First-principles data

At the HSE06 + spin-orbit coupling level, monoclinic AgCuIn2Te2Se2 (C2) shows a number density of carriers of each sign without doping at 600 K of 1.5e+16 cm⁻³ and a number density of carriers of each sign without doping at 900 K of 2.8e+17 cm⁻³. According to r2SCAN, tetragonal Ag3Zn2F7 (I4/mmm) (remark: has imaginary modes) has a largest imaginary phonon frequency of -119 1/cm, a max. phonon frequency of 554 1/cm and an ω_LO,max at Γ of 511 1/cm.